trigonal IrSF in P3m1 by r2SCAN and r2SCAN+rVV10 (remark: signs depend on the cell's orientation) -> ions' part of the Pockels coefficient (r33) -1.70 pm/V, ions' part of the Pockels coefficient (r22) -2.21 pm/V, ions' part of the Pockels coefficient (r51) -1.45 pm/V, ions' part of the Pockels coefficient (r13) -1.20 pm/V
Hf3TiC2S2 in P-3m1, +2.4% biaxial strain in the (0001) plane, other dimensions held by r2SCAN -> mean in-plane stress, positive in tension 9.391 GPa
trigonal GaBiTeO6 in P312, p-type conduction by r2SCAN with spin–orbit coupling -> highest power factor over relaxation time (300 K) 6.5 ×10¹⁰ W/(m K² s), highest power factor over relaxation time (600 K) 26 ×10¹⁰ W/(m K² s), highest power factor over relaxation time (900 K) 51 ×10¹⁰ W/(m K² s)
monoclinic Ir4Rh3Co in C2/m by r2SCAN -> energy of formation -0.01 eV/atom
cubic PdNbTi2 in Fm-3m by r2SCAN, harmonic -> lowest optical phonon at Γ (negative if imaginary) by r2SCAN 184 cm⁻¹, highest phonon at Γ without the LO shift by r2SCAN 228 cm⁻¹, lowest phonon among the waves that double the cell (negative if imaginary) by r2SCAN 106 cm⁻¹, most imaginary phonon (negative, or 0 if there is none) by r2SCAN 0 cm⁻¹, top of the phonon spectrum by r2SCAN 265 cm⁻¹, mean phonon frequency by r2SCAN 169 cm⁻¹
ZnGa2GeN4 in I-42m by DD-r2SCANH with spin-orbit coupling -> excess of the least direct gap over the band gap by DD-r2SCANH 0.00 eV
Ba2RhIn in Amm2 by r2SCAN -> unscreened plasma energy of free electrons 2.48 eV, least unscreened plasma energy over polarisations 1.53 eV, lowest plasmon 8.36 eV, plasmonic quality −ε1/ε2 at 633 nm 0.10, sunlight absorbed by an opaque piece 46 %, daylight through a 10 nm film 35 %
AgCuF6 in P312, +3.6% shear strain between [11-20] and [1-100] by PET-OMat-S (machine-learned potential) -> lowest optical phonon at the zone centre (negative if imaginary) 126.4 cm⁻¹
monoclinic PdSeO4 in C2/c by GW (G0W0@r2SCAN) -> calculated least direct gap 3.60 eV, quasiparticle weight at valence top 0.71, quasiparticle weight at conduction bottom 0.73, calculated band gap with spin-orbit coupling 3.41 eV, calculated least direct gap with spin-orbit coupling 3.56 eV
orthorhombic NH4MnPO4·H2O in Pmn2_1 by HSE06 -> sizes of the largest moments within atomic spheres (Mn) 4.23 μB
triclinic PaNiKS4 in P-1 by r2SCAN -> net moment 0.00 μB/atom
rhombohedral Al3CuIr3 in R3m, (10-10) in-plane biaxial strain of -3.6% by MACE-MPA-0 (machine-learned potential) -> energy relative to the unstrained cell 40.05 meV/atom, mean in-plane stress, positive in tension -13.41 GPa